DFT results

At the DFT (r2SCAN) level, orthorhombic Sc5As2Te2 [Cmce] shows a Bader partial charge averaged over Sc sites of 1.42 e, a Bader partial charge averaged over As sites of -1.99 e and a Bader partial charge averaged over Te sites of -1.57 e.
According to DFT (r2SCAN), tetragonal Sn3Pt12Pd [P4/mmm] has a Bader partial charge averaged over Pd sites of 0.16 e, a Bader partial charge averaged over Pt sites of -0.33 e and a Bader partial charge averaged over Sn sites of 1.26 e.
According to DFT (r2SCAN), rhombohedral Pd3MgLi2O8 [R-3m] has a Bader partial charge averaged over Li sites of 0.91 e, a Bader partial charge averaged over Mg sites of 1.75 e, a Bader partial charge averaged over Pd sites of 1.48 e and a Bader partial charge averaged over O sites of -1.00 e.
At the r2SCAN+rVV10 level, KAcSiS4 [P21/m] shows a Bader partial charge averaged over K sites of 0.85 e, a Bader partial charge averaged over Ac sites of 2.10 e, a Bader partial charge averaged over Si sites of 2.70 e and a Bader partial charge averaged over S sites of -1.41 e.
At the r2SCAN+rVV10 level, PdThTe2 [P3m1] shows a Bader partial charge averaged over Pd sites of -0.57 e, a Bader partial charge averaged over Th sites of 1.98 e and a Bader partial charge averaged over Te sites of -0.71 e.
At the r2SCAN+U level, trigonal PuCrCdO6 [P-31c] shows a Bader partial charge averaged over Cd sites of 1.45 e, a Bader partial charge averaged over Cr sites of 1.90 e, a Bader partial charge averaged over Pu sites of 2.72 e and a Bader partial charge averaged over O sites of -1.01 e.
According to r2SCAN+rVV10, hexagonal MnRb6Se4 [P6_3mc] has a Bader partial charge averaged over Rb sites of 0.77 e, a Bader partial charge averaged over Mn sites of 1.05 e and a Bader partial charge averaged over Se sites of -1.41 e.
According to DFT (r2SCAN), Y6RuRh5 [Cmmm] has a Bader partial charge averaged over Y sites of 1.60 e, a Bader partial charge averaged over Ru sites of -1.60 e and a Bader partial charge averaged over Rh sites of -1.59 e.
According to r2SCAN+rVV10, triclinic C38H34N6 [P-1] has a Bader partial charge averaged over C sites of 0.10 e, a Bader partial charge averaged over H sites of 0.12 e and a Bader partial charge averaged over N sites of -1.29 e.
At the r2SCAN+rVV10 level, triclinic Ag5La2Cl12 [P-1] shows a Bader partial charge averaged over Ag sites of 0.67 e, a Bader partial charge averaged over La sites of 2.13 e and a Bader partial charge averaged over Cl sites of -0.63 e.
At the DFT (r2SCAN) level, La6Co13In [I4/mcm] shows a Bader partial charge averaged over La sites of 1.04 e, a Bader partial charge averaged over Co sites of -0.33 e and a Bader partial charge averaged over In sites of -1.95 e.
According to DFT (r2SCAN), orthorhombic GaTh [Pnma] has a Bader partial charge averaged over Th sites of 1.23 e and a Bader partial charge averaged over Ga sites of -1.23 e.
According to r2SCAN+rVV10, triclinic Ca5As2 [P-1] has a Bader partial charge averaged over Ca sites of 1.12 e and a Bader partial charge averaged over As sites of -2.30 e.
At the r2SCAN+rVV10 level, orthorhombic BiPtBaAs [Cmcm] shows a Bader partial charge averaged over Ba sites of 1.31 e, a Bader partial charge averaged over Pt sites of -0.98 e, a Bader partial charge averaged over Bi sites of 0.27 e and a Bader partial charge averaged over As sites of -0.60 e.
At the DFT (r2SCAN) level, monoclinic GaZnSr [C2/m] shows a Bader partial charge averaged over Sr sites of 1.32 e, a Bader partial charge averaged over Zn sites of -0.54 e and a Bader partial charge averaged over Ga sites of -0.78 e.
At the DFT (r2SCAN) level, Ta3Mn8Al [P3m1] shows a Bader partial charge averaged over Ta sites of 0.67 e, a Bader partial charge averaged over Mn sites of -0.36 e and a Bader partial charge averaged over Al sites of 0.89 e.
According to r2SCAN+rVV10, monoclinic La4Si4I3 [C2/m] has a Bader partial charge averaged over La sites of 1.47 e, a Bader partial charge averaged over Si sites of -0.95 e and a Bader partial charge averaged over I sites of -0.70 e.
According to DFT (r2SCAN), tetragonal PtPd3La2Sb4 [P-4m2] has a Bader partial charge averaged over La sites of 1.62 e, a Bader partial charge averaged over Pd sites of -0.72 e, a Bader partial charge averaged over Pt sites of -1.06 e and a Bader partial charge averaged over Sb sites of -0.01 e.
At the DFT (r2SCAN) level, tetragonal RhNiCaAs2 [I-4m2] shows a Bader partial charge averaged over Ca sites of 1.43 e, a Bader partial charge averaged over Ni sites of 0.02 e, a Bader partial charge averaged over Rh sites of -0.48 e and a Bader partial charge averaged over As sites of -0.48 e.
According to DFT (r2SCAN), Sr3Ir2Sn2 [Pbcm] has a Bader partial charge averaged over Sr sites of 1.33 e, a Bader partial charge averaged over Ir sites of -1.53 e and a Bader partial charge averaged over Sn sites of -0.47 e.
At the r2SCAN+rVV10 level, Na5AuSe12 [P21] shows a Bader partial charge averaged over Na sites of 0.85 e, a Bader partial charge averaged over Au sites of 0.11 e and a Bader partial charge averaged over Se sites of -0.36 e.
According to DFT (r2SCAN), monoclinic Ca7Si3N2 [P2/m] has a Bader partial charge averaged over Ca sites of 1.35 e, a Bader partial charge averaged over Si sites of -1.80 e and a Bader partial charge averaged over N sites of -2.04 e.
According to r2SCAN+rVV10, monoclinic UY2Ca3As6 [C2/m] has a Bader partial charge averaged over Ca sites of 1.44 e, a Bader partial charge averaged over Y sites of 1.82 e, a Bader partial charge averaged over U sites of 1.75 e and a Bader partial charge averaged over As sites of -1.62 e.
According to DFT (r2SCAN), SrZn2Al [Pnma] has a Bader partial charge averaged over Sr sites of 1.33 e, a Bader partial charge averaged over Zn sites of -0.77 e and a Bader partial charge averaged over Al sites of 0.21 e.